Simulation summary

With r²SCAN, we obtain for Zr2RhZn (space group P4/mmm) an energy above the hull (EAH) of 75 meV per atom, a cohesive energy per atom of 5.09 eV per atom, a density of states at the Fermi level of 0.71 per eV per atom, a γ_bare of 6.72 mJ/(mol K²) and a density of 8.08 g cm⁻³. Calculations on Al28Ta (space group I-43m) with r²SCAN yield an energy above the hull (EAH) of 98 meV per atom, a cohesive energy per atom of 3.69 eV per atom, a density of states at the Fermi level of 0.46 per eV per atom, a γ_bare of 31.3 mJ/(mol K²), a density of 3.31 g cm⁻³ and a formation enthalpy with spin-orbit coupling of 0.048 eV per atom.